DFT results

Within DFT-r2SCAN, tetragonal Hf2CoRh in P4/mmm, #123 is found to have a N(EF) including spin-orbit coupling of 0.60 per eV per atom and an atomization energy per atom with SOC of 6.14 eV/atom.
orthorhombic Bi4Ti3O12 in Aea2, #41 was studied in DFT-r2SCAN (remark: has imaginary modes; without LO-TO splitting), where its maximum zone-center phonon frequency (no LO-TO splitting) equals 847 1/cm.
2H-MoS2 in P63/mmc, #194 was studied in r²SCAN+D4 with the gap of HSE06 (remark: the shortest wavelength that was tried), where its shortest wavelength with anomalous dispersion in a waveguide equals 938 nm.
trigonal Cs3KHg2F8 in P-3m1, #164 was studied in DFT-HSE06, where its calculated VBM–CBM gap equals 4.78 eV.
rhombohedral ZrTa2C2 in R-3m, #166 was studied in r²SCAN+rVV10, where its volume equals 13.4 A^3/atom.
orthorhombic Er2Ni3Si5 in Ibam, #72 was studied in DFT-r2SCAN, where its modulus of elasticity in shear equals 83.3 GPa, its Young's modulus (Y) equals 210 GPa, its ν equals 0.26, its crystallographic density Dx equals 7.41 g cm⁻³, its hydrostatic bulk modulus equals 148 GPa and its universal elastic anisotropy (AU) equals 0.20.
trigonal InAlF6 in P-31c, #163 was studied in DFT-r2SCAN, where its high-frequency dielectric constant equals 2.15, its ionic dielectric constant equals 3.41, its refractive index equals 1.47, its optical birefringence equals 0.014, its sub-gap reflectivity R equals 0.036 and its clamped-ion polarisability equals 6.35 Å³ per formula unit.
rhombohedral KAuF6 in R-3m, #166 was studied in DFT-HSE06, where its high-frequency dielectric constant equals 2.39, its refractive index equals 1.55, its optical birefringence equals 0.054, its sub-gap reflectivity R equals 0.046 and its clamped-ion polarisability equals 9.13 Å³ per formula unit.
Electrons in BaTeO4 in P21/c was studied in r²SCAN+SOC, where its (PF/τ)_max (300 K) equals 3.1 ×10¹⁰ W/(m K² s), its (PF/τ)_max (600 K) equals 8.1 ×10¹⁰ W/(m K² s) and its (PF/τ)_max (900 K) equals 13 ×10¹⁰ W/(m K² s).
Sc3IrSi3 in Pnma was studied in DFT-r2SCAN, where its E_f equals -1.04 eV/atom.
Zn2Sn3O8 in C2/m was studied in DFT-r2SCAN (remark: elastically unstable), where its 44 component of the elastic stiffness tensor in Voigt notation equals 56.1 GPa, its 55 component of the elastic stiffness tensor in Voigt notation equals 60.7 GPa, its 66 component of the elastic stiffness tensor in Voigt notation equals -16.5 GPa, its 15 component of the elastic stiffness tensor in Voigt notation equals 17.7 GPa, its 25 component of the elastic stiffness tensor in Voigt notation equals -8.5 GPa and its 35 component of the elastic stiffness tensor in Voigt notation equals -23.1 GPa.
Within DFT-r2SCAN, K2LiGaF6 in Fm-3m is found to have a volume of 12.4 A^3/atom.